Calculated properties

PdCuZn [Cmmm] | r2SCAN meta-GGA | ΔHf: -0.35 eV atom⁻¹
UWB2 [Pnma] | r2SCAN meta-GGA | ΔHf: -0.34 eV atom⁻¹
GaAl2TeBr5 [Pm] | HSEsol | ΔHf: -0.96 eV atom⁻¹
half-Heusler BiCuMg | DFT-LDA | ΔHf: -0.14 eV atom⁻¹
SrPd5Si3 [Cmcm] | DFT-LDA | ΔHf: -0.79 eV atom⁻¹
Mg2YbGd2 [I4/mmm, no. 139] | DFT (PBE) | ΔHf: -0.06 eV atom⁻¹
AlCo2Mo [P4/mmm, no. 123] | DFT (PBEsol) | ΔHf: -0.32 eV atom⁻¹
Pa2RaO6 [P4/mmm, no. 123] | r2SCAN meta-GGA | ΔHf: -3.71 eV atom⁻¹
Li4FeN2 (lithium nitridoferrate(II)) [Immm, no. 71] | r2SCAN meta-GGA | ΔHf: -0.36 eV atom⁻¹
VCr2Te4 [C2/m, no. 12] | DFT (PBE) | ΔHf: -0.22 eV atom⁻¹
LaRhGe2 [Cmcm] | r2SCAN meta-GGA | ΔHf: -0.93 eV atom⁻¹
PbTl2Pd2 [P-3m1, no. 164] | r2SCAN meta-GGA | ΔHf: -0.16 eV atom⁻¹
AlNaS2 [I4/mcm, no. 140] | r2SCAN+rVV10 | ΔHf: -1.38 eV atom⁻¹
NaLiV2O6 [C2/c] | r2SCAN meta-GGA | ΔHf: -2.52 eV atom⁻¹
Ca2N (dicalcium nitride) [R-3m, no. 166] | PBEsol+D3(BJ) (remark: doubtful: it includes the strain energy of another functional's geometry) | ΔHf: -0.93 eV atom⁻¹
ReNbO4Cl4 [Cm, no. 8] | r2SCAN+rVV10 | ΔHf: -1.73 eV atom⁻¹
AgMg2Sr [Cmcm, no. 63] | DFT (PBE) | ΔHf: -0.22 eV atom⁻¹
epsilon-nickel nitride | DFT (PBEsol) | ΔHf: -0.05 eV atom⁻¹
Y3Cm2P4 [R-3m, no. 166] | r2SCAN meta-GGA | ΔHf: -1.57 eV atom⁻¹
TaSb2 (tantalum diantimonide) [I4/mcm, no. 140] | MACE-MPA-0 (machine-learned potential) | ΔHf: -0.06 eV atom⁻¹
TiIBr2 [Cmcm, no. 63] | r2SCAN+D4 | ΔHf: -1.24 eV atom⁻¹
SnIn2Pt2 [P6_3/mmc, no. 194] | DFT-LDA | ΔHf: -0.49 eV atom⁻¹
V3HC2O2 [R-3m, no. 166] | DFT (PBE) | ΔHf: -1.09 eV atom⁻¹
NbTe2 [P63/mmc] | r2SCAN meta-GGA | ΔHf: -0.55 eV atom⁻¹